DFT results

crystal & symmetry & system & theory & result & expt. \\
\hline
TcPdO4 & P21/c & - & PBEsol+DMFT & linear specific heat coefficient γ 14.232 mJ/(mol K²) & - \\
Ba2Au3Sn4Bi & P-4m2 & - & r²SCAN & energy above the hull (EAH) 56 meV/atom; atomization energy per atom 3.51 eV per atom; DOS(E$_{F}$) 0.34 per eV per atom; bare linear specific-heat coefficient γ$_{b}$ 8.0 mJ/(mol K²); density 9.14 g/cc; heat of formation with spin-orbit effects included -0.547 eV per atom & - \\
Ta$_{5}$Mo & P4/mmm & - & r²SCAN, quasi-harmonic to first order, at constant pressure, with the electrons' part, if any & constant-pressure heat capacity C$_{p}$ at room temperature computed with the r2SCAN functional 150.0 J/(mol K) & - \\
V$_{3}$Rh & Cmcm & - & r²SCAN & energy above the hull (EAH) 66 meV/atom; atomization energy per atom 5.16 eV per atom; DOS(E$_{F}$) 0.61 per eV per atom; bare linear specific-heat coefficient γ$_{b}$ 5.72 mJ/(mol K²); density 8.04 g/cc & V3Rh (Pm-3n): Sommerfeld coefficient 10.04 mJ/(mol K²) \\
Zr3NiIrAuZn3 & P-6 & - & r²SCAN & energy above the hull (EAH) 3 meV/atom; atomization energy per atom 4.67 eV per atom; DOS(E$_{F}$) 0.53 per eV per atom; bare linear specific-heat coefficient γ$_{b}$ 11.16 mJ/(mol K²); density 10.03 g/cc; heat of formation with spin-orbit effects included -0.604 eV per atom & - \\
spinel MnSc$_{2}$S$_{4}$ & - & - & r²SCAN & S$_{vib}$(50 K) 12.6 J/(mol K); S$_{vib}$(100 K) 50.4 J/(mol K); S$_{vib}$(200 K) 130.2 J/(mol K); S$_{vib}$(298 K) 189.7 J/(mol K); S$_{vib}$(600 K) 305.2 J/(mol K); S$_{vib}$(1000 K) 392.7 J/(mol K) & - \\
Ni$_{6}$InAl & P4/mmm & - & r²SCAN & energy above the hull (EAH) 41 meV/atom; atomization energy per atom 4.47 eV per atom; DOS(E$_{F}$) 0.56 per eV per atom; bare linear specific-heat coefficient γ$_{b}$ 10.56 mJ/(mol K²); density 8.69 g/cc & - \\
Fe3Co5 & I4mm & - & r²SCAN & energy above the hull (EAH) 58 meV/atom; atomization energy per atom 4.81 eV per atom; DOS(E$_{F}$) 0.72 per eV per atom; bare linear specific-heat coefficient γ$_{b}$ 13.52 mJ/(mol K²); density 8.50 g/cc & - \\
MgMnO3 & Pnma & - & r²SCAN+U & S$_{vib}$(50 K) 1.5 J/(mol K); S$_{vib}$(100 K) 11.0 J/(mol K); S$_{vib}$(200 K) 42.5 J/(mol K); S$_{vib}$(298 K) 73.5 J/(mol K); S$_{vib}$(600 K) 146.5 J/(mol K); S$_{vib}$(1000 K) 206.5 J/(mol K) & - \\
Sc$_{4}$ZnC$_{2}$Bi & P-6m2 & - & r²SCAN & energy above the hull (EAH) 80 meV/atom; atomization energy per atom 4.99 eV per atom; DOS(E$_{F}$) 0.43 per eV per atom; bare linear specific-heat coefficient γ$_{b}$ 8.08 mJ/(mol K²); density 5.54 g/cc; heat of formation with spin-orbit effects included -0.600 eV per atom & - \\
Sc6WO12 & R-3 & - & harmonic phonons in HSE06 (as a correction to r²SCAN's) & lattice vibrational entropy at 298 K from HSE06 harmonic phonons 323 J/(mol K); HSE06 harmonic constant-volume heat capacity C$_{V}$ at 298 K 353 J/(mol K); upper-to-lower edge frequency ratio of the lowest phonon band gap (HSE06, 1 if no gap) 1.11; ω$_{max}$(Γ) (HSE06, no LO-TO splitting) 859 cm⁻¹; frequency of the most unstable phonon mode in HSE06 (negative, or 0 if all modes are stable) 0 cm⁻¹; lowest HSE06 optical phonon frequency at Γ (negative if imaginary) 135 cm⁻¹ & standard entropy 351 J/(mol K) \\
Au5Ni4 & C2/m & - & PBEsol+DMFT & linear specific heat coefficient γ 54.828 mJ/(mol K²) & - \\
Sr$_{2}$Ag$_{4}$In$_{3}$Al & P-4m2 & - & r²SCAN & energy above the hull (EAH) 68 meV/atom; atomization energy per atom 2.88 eV per atom; DOS(E$_{F}$) 0.53 per eV per atom; bare linear specific-heat coefficient γ$_{b}$ 12.6 mJ/(mol K²); density 6.62 g/cc & - \\
Mn$_{4}$O$_{7}$F & P2$_{1}$ & - & r²SCAN+U & energy above the hull (EAH) 51 meV/atom; DOS(E$_{F}$) 0.05 per eV per atom; bare linear specific-heat coefficient γ$_{b}$ 1.3 mJ/(mol K²); density 5.06 g/cc & - \\
Cr$_{5}$Si & P-3m1 & same cell size and shape as Fe$_{5}$Si & PBEsol+DMFT & linear specific heat coefficient γ 13.140 mJ/(mol K²) & - \\
Rh$_{6}$CoPt$_{2}$ & C2/m & - & PBEsol+DMFT & linear specific heat coefficient γ 57.942 mJ/(mol K²) & - \\